First-principles data

rhombohedral SrPdAgZn (R3m)
functional: r2SCAN
ΔE_hull: 59 meV/atom
cohesive energy: 2.99 eV/atom
Fermi-level density of states: 0.39 per eV per atom
unrenormalised electronic heat capacity coefficient: 3.72 mJ/(mol K²)
ρ_calc: 6.65 g cm⁻³

rhombohedral Sc4Pt2PdCu (R-3m)
functional: PBEsol+DMFT
coefficient of the T-linear term in the electronic heat capacity: 9.904 mJ/(mol K²)

rhombohedral NaVSe2 (R-3m)
functional: r2SCAN
isochoric heat capacity CV at T = 50 K: 30.4 J/(mol K)
isochoric heat capacity CV at T = 100 K: 67.6 J/(mol K)
isochoric heat capacity CV at T = 200 K: 89.6 J/(mol K)
isochoric heat capacity CV at T = 298 K: 94.8 J/(mol K)
isochoric heat capacity CV at T = 600 K: 98.4 J/(mol K)
isochoric heat capacity CV at T = 1000 K: 99.2 J/(mol K)

monoclinic Mn2Pd3Pt4 (C2/m)
functional: r2SCAN
ΔE_hull: 25 meV/atom
cohesive energy: 5.00 eV/atom
Fermi-level density of states: 0.72 per eV per atom
unrenormalised electronic heat capacity coefficient: 15.39 mJ/(mol K²)
ρ_calc: 14.92 g cm⁻³
formation energy with SOC: -0.382 eV/atom

YMgRh2 (Fm-3m)
functional: r2SCAN
ΔE_hull: 0.0 meV/atom
cohesive energy: 4.88 eV/atom
Fermi-level density of states: 0.43 per eV per atom
unrenormalised electronic heat capacity coefficient: 4.00 mJ/(mol K²)
ρ_calc: 7.62 g cm⁻³

tetragonal CaYRhAg (P4mm)
functional: r2SCAN
ΔE_hull: 94 meV/atom
cohesive energy: 4.12 eV/atom
Fermi-level density of states: 0.62 per eV per atom
unrenormalised electronic heat capacity coefficient: 5.88 mJ/(mol K²)
ρ_calc: 6.36 g cm⁻³

Mg2Pd4Sn3, film, in (001) orientation,, about 9 Å thick ({0001} on the underlying hexagonal axes)
functional: PBEsol+DMFT
coefficient of the T-linear term in the electronic heat capacity: 14.931 mJ/(mol K²)

rhombohedral Fe3Cu4 (R3)
functional: PBEsol+DMFT
coefficient of the T-linear term in the electronic heat capacity: 135.17 mJ/(mol K²)